{"compound": "CrTiN2", "space_group": "R-3m", "method": "PET-OMat-S (machine-learned potential)", "volume of the conventional unit cell (hexagonal axes, 12 atoms) [Å³]": 109.6}
{"compound": "Hf2NiAl3", "space_group": "R-3m", "method": "MACE-MPA-0 (machine-learned potential)", "cell volume V (hexagonal axes) [Å³]": 295.1, "number of formula units Z": 3}
{"compound": "AlKS₄Si", "space_group": "I4̄", "method": "hybrid DFT (HSE06)", "unit cell volume [Å³]": 369.3, "number of atoms in the cell": 14, "volume per atom [Å³]": 26.38}
{"compound": "AsSr₂", "space_group": "R3̄m", "method": "DFT (r2SCAN)", "volume of the conventional unit cell (hexagonal axes) [Å³]": 405.9, "number of atoms in the cell": 9}
{"compound": "N₂Sc₂Zr", "space_group": "Immm", "method": "PET-OMat-S (machine-learned potential)", "unit cell volume (Z = 2) [Å³]": 143.4}
{"compound": "TiWAl2", "space_group": "I4/mmm", "method": "DFT (r2SCAN)", "unit cell volume [Å³]": 123.3, "number of formula units Z": 2, "volume per atom [Å³]": 15.42}
{"compound": "B₂Fe₂O₇Sr", "space_group": "R3̄", "method": "DFT (r2SCAN)", "unit cell volume (hexagonal axes, Z = 3) [Å³]": 543.2, "volume per atom [Å³]": 15.09}
{"compound": "BeCaF₅K", "space_group": "C2/c", "method": "DFT (r2SCAN)", "unit cell volume [Å³]": 485.1, "number of atoms in the cell": 32}
{"compound": "PbS₃Zr", "space_group": "Pm3̄m", "method": "SCAN+rVV10", "unit-cell volume [Å³]": 122.9, "number of atoms in the cell": 5}
{"compound": "ordered CsAuSe₁.₅S₀.₅", "space_group": "Amm2", "method": "PET-OMat-S (machine-learned potential)", "unit cell volume (16 atoms) [Å³]": 533.9}
{"compound": "C₂NbSi", "space_group": "P6₃mc", "method": "PET-OMat-S (machine-learned potential)", "unit-cell volume (8 atoms) [Å³]": 100.0, "volume per atom [Å³]": 12.50}
{"compound": "HgNaSb", "space_group": "P6₃/mmc", "method": "DFT-PBE", "unit cell volume (6 atoms) [Å³]": 182.6, "volume per atom [Å³]": 30.43}
{"compound": "Cs2NiBrCl5", "space_group": "I4mm", "method": "PET-OMat-S (machine-learned potential)", "conventional cell volume [Å³]": 580.5, "number of atoms in the cell": 18, "volume per atom [Å³]": 32.25}
{"compound": "CsCu2I3", "space_group": "Cmcm", "method": "DFT (r2SCAN)", "unit-cell volume [Å³]": 857.5, "number of atoms in the cell": 24}
{"compound": "Li₃Np₃PaS₈", "space_group": "R3̄m", "method": "DFT (r2SCAN)", "unit cell volume (hexagonal axes, 45 atoms) [Å³]": 1051, "volume per atom [Å³]": 23.36}
{"compound": "GaSe₂Y₃", "space_group": "C2/m", "method": "DFT (r2SCAN)", "unit cell volume (12 atoms) [Å³]": 295.9, "volume per atom [Å³]": 24.66}